Computed values

compound & space group & expt. & theory & formation energy from the elements [eV atom⁻¹] \\
\hline
ScRh$_4$Al$_3$ & Im$\bar{3}$m, cubic & - & DFT (r2SCAN) & -1.15 \\
(NS$_2$F$_4$)(AsF$_6$) & P1, triclinic & - & r2SCAN+D4 & -1.74 \\
In$_2$S$_3$ & P$\bar{3}$m1, trigonal & In2S3 (I41/amd): formation enthalpy = -85 kcal/mol, or -0.737 eV/atom (298 K) & optB86b-vdW & -0.58 \\
Ho$_2$AlSi$_2$ & Immm, orthorhombic & - & DFT (PBE) & -0.72 \\
HfZrTi$_4$ & P6/mmm, hexagonal & - & DFT (r2SCAN) & 0.02 \\
CsScO$_2$ & I$\bar{4}$2d, tetragonal & - & r2SCAN+rVV10 & -2.98 \\
Ti$_2$NbN$_3$ & P6$_3$/mmc, hexagonal & - & DFT (r2SCAN) & -1.74 \\
NaAlGe & P4/nmm, tetragonal & - & WC & -0.22 \\
La$_2$Bi & I4/mmm, tetragonal & - & r2SCAN+rVV10 & -0.93 \\
ScNi2Pb & Fm-3m & - & DFT (r2SCAN) & -0.29 \\
GePH2 & C2 & - & DFT (r2SCAN) & 0.05 \\
Y$_2$MgRu$_2$ & Immm, orthorhombic & - & DFT (r2SCAN) & -0.26 \\